Calculated properties

GeAs (germanium monoarsenide) (R-3) by r²SCAN → volume of the unit cell (hexagonal axes) 3349 Å³, number of atoms in the cell 108
GeSi3Ti3Zr (Pm) by GGA-PBEsol → volume of the unit cell 124.1 Å³, number of formula units Z 1, volume per atom 15.51 Å³
Ca3LiN4Nb (Pnna) by r²SCANh → cell volume (Z = 4) 518.0 Å³
Co3Fe (R-3m) by HISS → unit-cell volume (hexagonal axes) 146.5 Å³, number of formula units Z 3
CLa2NNi4Sb2 (C2/m) by r²SCAN+rVV10 → cell volume V (20 atoms) 328.0 Å³
H4P3Ra4Sb (R3m) by r²SCAN → volume of the unit cell (hexagonal axes) 1042 Å³, number of formula units Z 3
LaAlOSe2 (C2/m) by r²SCAN → volume of the unit cell 381.6 Å³, number of formula units Z 4, volume per atom 19.08 Å³
PbMn2O6 (P-31m) by r²SCAN+U → volume of the unit cell 96.57 Å³, number of formula units Z 1
F5NiPdRb (Imma) by PBE+U → unit-cell volume 507.5 Å³, number of atoms in the cell 32
half-Heusler hafnium nickel stannide (F-43m) by MACE-MPA-0 (machine-learned potential) → unit-cell volume 227.8 Å³, number of formula units Z 4
FeBr2 (Ibam) by r²SCAN+U+rVV10 → cell volume V (Z = 4) 350.3 Å³, volume per atom 29.19 Å³
AsNi5Si (P4/mmm) by HSEsol → unit cell volume 78.15 Å³, number of formula units Z 1
Al4GaIr5 (P4/mmm) by GGA-PBEsol → cell volume 134.4 Å³, number of atoms in the cell 10, volume per atom 13.44 Å³
AlN3Sc2 (P-3m1) by PET-OMat-S (machine-learned potential) → unit cell volume (6 atoms) 63.00 Å³, volume per atom 10.50 Å³
InPd2Ta (P4/mmm) by OFR2 → unit cell volume (4 atoms) 66.08 Å³, volume per atom 16.52 Å³
ZnC4N2S4O8F12 (zinc triflimide) (P21/c) by r²SCAN+rVV10 → cell volume V (62 atoms) 764.5 Å³
F5IrTi (P-3m1) by r²SCAN+U → unit cell volume (Z = 6) 696.4 Å³
PbS4Sr3 (P4/mmm) by rSCAN → unit cell volume (Z = 1) 218.6 Å³
TiTa2NbSi8 (Pmm2) by MACE-MPA-0 (machine-learned potential) → unit cell volume (12 atoms) 175.3 Å³
CuIn3Pd2 (P-3m1) by r²SCAN+rVV10 → volume of the unit cell 101.6 Å³, number of formula units Z 1
PtS4Ta3Te4 (R3m) by MACE-MPA-0 (machine-learned potential) → volume of the unit cell (hexagonal axes, 36 atoms) 872.8 Å³, volume per atom 24.24 Å³
Hf (hafnium metal) (Im-3m) by GGA-PBEsol → unit-cell volume (2 atoms) 42.54 Å³
B2 AuZn (Pm-3m) by GGA-PBE → unit cell volume 32.39 Å³, number of formula units Z 1
Re2CrMn3 (R-3m) by HSE → conventional cell volume (hexagonal axes) 209.2 Å³, number of atoms in the cell 18
Se5Te (C2) by r²SCAN+rVV10 → unit-cell volume (Z = 2) 334.9 Å³, volume per atom 27.91 Å³
Mg2GeO4 (P4122) by HSE → cell volume (Z = 4) 287.6 Å³
Pb3Y (Pm-3m) by GGA-PBE → volume of the conventional unit cell 117.6 Å³, number of formula units Z 1
BeTe3Zn2 (Imm2) by HSE → unit cell volume 319.3 Å³, number of atoms in the cell 12, volume per atom 26.61 Å³
ZnRh2O4 (Fd-3m) by GGA-PBEsol → unit cell volume 612.1 Å³, number of formula units Z 8
CaIn6Pt4 (P-6m2) by r²SCAN → unit cell volume 229.0 Å³, number of atoms in the cell 11, volume per atom 20.82 Å³
LuS3 (Cmcm) by r²SCAN+rVV10 → unit-cell volume 299.0 Å³, number of formula units Z 4
Zr3Ti2N5 (C2/m) by GGA-PBE → conventional cell volume (20 atoms) 224.1 Å³